Simulation summary

When hole transport in Ba₃SbBO₃ (#194) is calculated with r2SCAN with spin–orbit coupling, the thermoelectric power at 600 K and a carrier density of 1e+18 cm⁻³ is 692 μV/K, the thermoelectric power at 600 K and a carrier density of 1e+19 cm⁻³ is 494 μV/K, the thermoelectric power at 600 K and a carrier density of 1e+20 cm⁻³ is 295 μV/K and the thermoelectric power at 600 K and a carrier density of 1e+21 cm⁻³ is 92 μV/K.
We ran r2SCAN with spin–orbit coupling on electrons in BaSrTiS4 (P21/m) and found that its thermoelectric power at 600 K and a carrier density of 1e+18 cm⁻³ is -670 μV/K, its thermoelectric power at 600 K and a carrier density of 1e+19 cm⁻³ is -472 μV/K, its thermoelectric power at 600 K and a carrier density of 1e+20 cm⁻³ is -274 μV/K and its thermoelectric power at 600 K and a carrier density of 1e+21 cm⁻³ is -90 μV/K.
We ran r2SCAN with spin–orbit coupling on n-type conduction in Sr₅Si₂N₆ (#15) and found that its thermoelectric power at 600 K and a carrier density of 1e+18 cm⁻³ is -475 μV/K, its thermoelectric power at 600 K and a carrier density of 1e+19 cm⁻³ is -280 μV/K and its thermoelectric power at 600 K and a carrier density of 1e+20 cm⁻³ is -108 μV/K.
We ran HSE06 with spin–orbit coupling on electrons in CuGa(SO4)2 (C2/m) and found that its thermoelectric power at 600 K and a carrier density of 1e+18 cm⁻³ is -507 μV/K, its thermoelectric power at 600 K and a carrier density of 1e+19 cm⁻³ is -311 μV/K and its thermoelectric power at 600 K and a carrier density of 1e+20 cm⁻³ is -134 μV/K.
When electrons in SrMg5Bi4 (P-3m1) is calculated with r2SCAN with spin–orbit coupling (remark: The undoped crystal's own electrons and holes change the coefficient by 10 μV/K or more up to 10¹⁹ per cm³ at 300 K, up to 10²⁰ at 600 K and up to 10²⁰ at 900 K, and the second set's often at heavier doping and lower temperature too. Those values hang on the gap, and on giving electrons and holes the same relaxation time. r2SCAN usually makes a gap too narrow. HSE06 gives these bands no gap), the thermoelectric power at 600 K and a carrier density of 1e+18 cm⁻³ is -93 μV/K, the thermoelectric power at 600 K and a carrier density of 1e+19 cm⁻³ is -135 μV/K, the thermoelectric power at 600 K and a carrier density of 1e+20 cm⁻³ is -180 μV/K and the thermoelectric power at 600 K and a carrier density of 1e+21 cm⁻³ is -39 μV/K.
We ran r2SCAN with spin–orbit coupling on hole transport in Rb₂PtF₆ (#164) (remark: The holes are so heavy that they may hop rather than move in bands, which the calculation assumes) and found that its thermoelectric power at 600 K and a carrier density of 1e+18 cm⁻³ is 834 μV/K, its thermoelectric power at 600 K and a carrier density of 1e+19 cm⁻³ is 636 μV/K, its thermoelectric power at 600 K and a carrier density of 1e+20 cm⁻³ is 437 μV/K and its thermoelectric power at 600 K and a carrier density of 1e+21 cm⁻³ is 233 μV/K.
We ran r2SCAN with spin–orbit coupling on hole transport in AgCuHgSnS₄ (#82) (remark: The undoped crystal's own electrons and holes change the coefficient by 10 μV/K or more up to 10¹⁹ per cm³ at 300 K, up to 10²⁰ at 600 K and up to 10²⁰ at 900 K, and the second set's often at heavier doping and lower temperature too. Those values, of which some even have their sign reversed, hang on the gap, and on giving electrons and holes the same relaxation time. r2SCAN usually makes a gap too narrow. HSE06 gives these bands a gap of 0.72 eV) and found that its thermoelectric power at 600 K and a carrier density of 1e+18 cm⁻³ is -54 μV/K, its thermoelectric power at 600 K and a carrier density of 1e+19 cm⁻³ is 18 μV/K, its thermoelectric power at 600 K and a carrier density of 1e+20 cm⁻³ is 255 μV/K and its thermoelectric power at 600 K and a carrier density of 1e+21 cm⁻³ is 130 μV/K.
We ran HSE06 with spin–orbit coupling on n-type conduction in CaTaO₂N (#26) and found that its thermoelectric power at 600 K and a carrier density of 1e+18 cm⁻³ is -592 μV/K, its thermoelectric power at 600 K and a carrier density of 1e+19 cm⁻³ is -397 μV/K, its thermoelectric power at 600 K and a carrier density of 1e+20 cm⁻³ is -226 μV/K and its thermoelectric power at 600 K and a carrier density of 1e+21 cm⁻³ is -119 μV/K.
When n-type conduction in YBiMg₂O₆ (#146) is calculated with r2SCAN with spin–orbit coupling, the thermoelectric power at 600 K and a carrier density of 1e+18 cm⁻³ is -514 μV/K, the thermoelectric power at 600 K and a carrier density of 1e+19 cm⁻³ is -318 μV/K, the thermoelectric power at 600 K and a carrier density of 1e+20 cm⁻³ is -142 μV/K and the thermoelectric power at 600 K and a carrier density of 1e+21 cm⁻³ is -36 μV/K.
When n-type conduction in AgCdGaTe₃ (#8) is calculated with r2SCAN with spin–orbit coupling (remark: The undoped crystal's own electrons and holes change the coefficient by 10 μV/K or more up to 10¹⁸ per cm³ at 600 K and up to 10¹⁹ at 900 K, and the second set's often at heavier doping and lower temperature too. Those values hang on the gap, and on giving electrons and holes the same relaxation time. r2SCAN usually makes a gap too narrow. HSE06 gives these bands a gap of 0.61 eV), the thermoelectric power at 600 K and a carrier density of 1e+18 cm⁻³ is -198 μV/K, the thermoelectric power at 600 K and a carrier density of 1e+19 cm⁻³ is -174 μV/K and the thermoelectric power at 600 K and a carrier density of 1e+20 cm⁻³ is -123 μV/K.
When hole transport in ZnZr(SO₄)₃ (#161) is calculated with r2SCAN with spin–orbit coupling (remark: The holes are so heavy that they may hop rather than move in bands, which the calculation assumes), the thermoelectric power at 600 K and a carrier density of 1e+18 cm⁻³ is 790 μV/K, the thermoelectric power at 600 K and a carrier density of 1e+19 cm⁻³ is 592 μV/K, the thermoelectric power at 600 K and a carrier density of 1e+20 cm⁻³ is 393 μV/K and the thermoelectric power at 600 K and a carrier density of 1e+21 cm⁻³ is 192 μV/K.
We ran HSE06 with spin–orbit coupling on hole transport in Bi₂ScAlO₆ (#14) and found that its thermoelectric power at 600 K and a carrier density of 1e+18 cm⁻³ is 692 μV/K, its thermoelectric power at 600 K and a carrier density of 1e+19 cm⁻³ is 494 μV/K, its thermoelectric power at 600 K and a carrier density of 1e+20 cm⁻³ is 299 μV/K and its thermoelectric power at 600 K and a carrier density of 1e+21 cm⁻³ is 127 μV/K.
We ran HSE06 with spin–orbit coupling on n-type conduction in TiPdSi (#62) and found that its thermoelectric power at 600 K and a carrier density of 1e+18 cm⁻³ is 29 μV/K, its thermoelectric power at 600 K and a carrier density of 1e+19 cm⁻³ is 28 μV/K, its thermoelectric power at 600 K and a carrier density of 1e+20 cm⁻³ is 16 μV/K and its thermoelectric power at 600 K and a carrier density of 1e+21 cm⁻³ is -46 μV/K.
We ran HSE06 with spin–orbit coupling on hole transport in Rb₂P₃ (#69) and found that its thermoelectric power at 600 K and a carrier density of 1e+18 cm⁻³ is 565 μV/K, its thermoelectric power at 600 K and a carrier density of 1e+19 cm⁻³ is 368 μV/K, its thermoelectric power at 600 K and a carrier density of 1e+20 cm⁻³ is 184 μV/K and its thermoelectric power at 600 K and a carrier density of 1e+21 cm⁻³ is 59 μV/K.
We ran HSE06 with spin–orbit coupling on holes in LiTaO3 (Pnma) and found that its thermoelectric power at 600 K and a carrier density of 1e+18 cm⁻³ is 793 μV/K, its thermoelectric power at 600 K and a carrier density of 1e+19 cm⁻³ is 595 μV/K, its thermoelectric power at 600 K and a carrier density of 1e+20 cm⁻³ is 397 μV/K and its thermoelectric power at 600 K and a carrier density of 1e+21 cm⁻³ is 204 μV/K.
We ran r2SCAN with spin–orbit coupling on hole transport in AgZn₂GaS₄ (#121) and found that its thermoelectric power at 600 K and a carrier density of 1e+18 cm⁻³ is 741 μV/K, its thermoelectric power at 600 K and a carrier density of 1e+19 cm⁻³ is 543 μV/K, its thermoelectric power at 600 K and a carrier density of 1e+20 cm⁻³ is 348 μV/K and its thermoelectric power at 600 K and a carrier density of 1e+21 cm⁻³ is 168 μV/K.
We ran HSE06 with spin–orbit coupling on holes in NaZn4As3 (R-3m) and found that its thermoelectric power at 600 K and a carrier density of 1e+18 cm⁻³ is 480 μV/K, its thermoelectric power at 600 K and a carrier density of 1e+19 cm⁻³ is 307 μV/K, its thermoelectric power at 600 K and a carrier density of 1e+20 cm⁻³ is 154 μV/K and its thermoelectric power at 600 K and a carrier density of 1e+21 cm⁻³ is 53 μV/K.
We ran HSE06 with spin–orbit coupling on n-type conduction in MgGeSb₂ (#122) and found that its thermoelectric power at 600 K and a carrier density of 1e+18 cm⁻³ is -585 μV/K, its thermoelectric power at 600 K and a carrier density of 1e+19 cm⁻³ is -392 μV/K, its thermoelectric power at 600 K and a carrier density of 1e+20 cm⁻³ is -222 μV/K and its thermoelectric power at 600 K and a carrier density of 1e+21 cm⁻³ is -86 μV/K.
When n-type conduction in CaAl₂Si₂ (#164) is calculated with HSE06 with spin–orbit coupling, the thermoelectric power at 600 K and a carrier density of 1e+18 cm⁻³ is -50 μV/K, the thermoelectric power at 600 K and a carrier density of 1e+19 cm⁻³ is -54 μV/K, the thermoelectric power at 600 K and a carrier density of 1e+20 cm⁻³ is -79 μV/K and the thermoelectric power at 600 K and a carrier density of 1e+21 cm⁻³ is -52 μV/K.
We ran HSE06 with spin–orbit coupling on hole transport in ZnH₂C₄O₄ (#15) and found that its thermoelectric power at 600 K and a carrier density of 1e+18 cm⁻³ is 777 μV/K, its thermoelectric power at 600 K and a carrier density of 1e+19 cm⁻³ is 579 μV/K, its thermoelectric power at 600 K and a carrier density of 1e+20 cm⁻³ is 381 μV/K and its thermoelectric power at 600 K and a carrier density of 1e+21 cm⁻³ is 186 μV/K.
We ran r2SCAN with spin–orbit coupling on hole transport in CsTcO₄ (#62) (remark: The holes are so heavy that they may hop rather than move in bands, which the calculation assumes) and found that its thermoelectric power at 600 K and a carrier density of 1e+18 cm⁻³ is 876 μV/K, its thermoelectric power at 600 K and a carrier density of 1e+19 cm⁻³ is 677 μV/K, its thermoelectric power at 600 K and a carrier density of 1e+20 cm⁻³ is 479 μV/K and its thermoelectric power at 600 K and a carrier density of 1e+21 cm⁻³ is 282 μV/K.
We ran r2SCAN with spin–orbit coupling on hole transport in Bi2Te3-type In₂Te₃ (remark: The undoped crystal's own electrons and holes change the coefficient by 10 μV/K or more up to 10²¹ per cm³ at 300 K, up to 10²¹ at 600 K and up to 10²¹ at 900 K, and the second set's often at heavier doping and lower temperature too. Those values hang on the overlap, and on giving electrons and holes the same relaxation time. r2SCAN can close a real gap. HSE06 gives these bands no gap) and found that its thermoelectric power at 600 K and a carrier density of 1e+18 cm⁻³ is 5 μV/K, its thermoelectric power at 600 K and a carrier density of 1e+19 cm⁻³ is 5 μV/K and its thermoelectric power at 600 K and a carrier density of 1e+20 cm⁻³ is 5 μV/K.
When n-type conduction in MgSnSb₂ (#122) is calculated with HSE06 with spin–orbit coupling, the thermoelectric power at 600 K and a carrier density of 1e+18 cm⁻³ is -439 μV/K, the thermoelectric power at 600 K and a carrier density of 1e+19 cm⁻³ is -281 μV/K, the thermoelectric power at 600 K and a carrier density of 1e+20 cm⁻³ is -174 μV/K and the thermoelectric power at 600 K and a carrier density of 1e+21 cm⁻³ is -75 μV/K.
We ran r2SCAN with spin–orbit coupling on n-type conduction in SiS2-type BeI₂ and found that its thermoelectric power at 600 K and a carrier density of 1e+18 cm⁻³ is -611 μV/K, its thermoelectric power at 600 K and a carrier density of 1e+19 cm⁻³ is -414 μV/K, its thermoelectric power at 600 K and a carrier density of 1e+20 cm⁻³ is -220 μV/K and its thermoelectric power at 600 K and a carrier density of 1e+21 cm⁻³ is -76 μV/K.